triclinic CH7Ga3O (space group P-1, no. 2), ε_biax = -1.2% in the (010) plane | rVV10 | distance from gallium to the furthest atom in its first coordination sphere: 1.763 Å | out-of-plane strain ε⊥ for the (010) orientation: 2.063 %